DFT results

r²SCAN run on a-ZrO2–crystalline HfC interface, with 2 O/nm² at the interface (remark: a learned potential made the glass; this method failed its lab check) finished: WF_eff = 5.118 eV
r²SCAN run on a-HfO2–crystalline NbWC2 interface, with 2 O/nm² at the interface (remark: a learned potential made the glass; this method failed its lab check) finished: WF_eff = 4.944 eV
r²SCAN run on a-Al2O3–crystalline Pd3Mo interface, with 2 O/nm² at the interface (remark: a learned potential made the glass; this method failed its lab check) finished: WF_eff = 5.030 eV
r²SCAN run on a-ZrO2–Sb3W interface (remark: a learned potential made the glass; this method failed a lab check: effective work function on HfO₂) finished: WF_eff = 4.641 eV
r²SCAN run on a-Al2O3–crystalline RuTa interface, with 2 O/nm² at the interface (remark: a learned potential made the glass; this method failed its lab check) finished: WF_eff = 4.437 eV
r²SCAN run on crystalline NbTiC2 on amorphous Al2O3 (remark: a learned potential made the glass; this method failed its lab check) finished: WF_eff = 4.190 eV
r²SCAN run on a-HfO2–crystalline Pb interface (remark: a learned potential made the glass; this method failed its lab check) finished: WF_eff = 4.078 eV
r²SCAN run on largely disordered HfPt on amorphous HfO2 (remark: a learned potential made the glass; this method failed its lab check) finished: WF_eff = 3.737 eV
r²SCAN run on a-ZrO2–crystalline MoNbN2 interface, with 2 O/nm² at the interface (remark: a learned potential made the glass; this method failed its lab check) finished: WF_eff = 4.313 eV
r²SCAN run on a-SiO2–Zr3Pt interface (remark: a learned potential made the glass) finished: WF_eff = 3.677 eV, vacuum work function of the separated metal slab = 3.295 eV, unrelaxed work of separation = 2.985 J/m²
r²SCAN run on a-Al2O3–crystalline IrRu interface (remark: a learned potential made the glass; this method failed its lab check) finished: WF_eff = 4.998 eV
r²SCAN run on a-SiO2–OsTa interface (remark: a learned potential made the glass) finished: WF_eff = 3.99 eV, vacuum work function of the separated metal slab = 4.14 eV, unrelaxed work of separation = 1.91 J/m²
r²SCAN run on a-HfSiO4–crystalline HfTiC2 interface, with 4.5 O/nm² at the interface (remark: a learned potential made the glass; this method failed its lab check) finished: WF_eff = 4.080 eV
r²SCAN run on a-HfO2–TiZr interface (remark: a learned potential made the glass; this method failed a lab check: effective work function on HfO₂) finished: WF_eff = 3.568 eV
r²SCAN run on a-HfSiO4–CrHf interface (remark: a learned potential made the glass; this method failed a lab check: effective work function on HfO₂) finished: WF_eff = 3.93 eV
r²SCAN run on a-HfO2–AlSn interface (remark: a learned potential made the glass; this method failed a lab check: effective work function on HfO₂) finished: WF_eff = 3.58 eV